First-principles data

BaSrMg$_4$Ti$_4$O$_{14}$ (Cm) | r²SCANh (remark: doubtful: it includes the strain energy of another functional's geometry) | enthalpy of mixing ΔH$_{mix}$ from the Cm end members SrMg$_2$Ti$_2$O$_7$ and BaMg$_2$Ti$_2$O$_7$ 1.131 meV/atom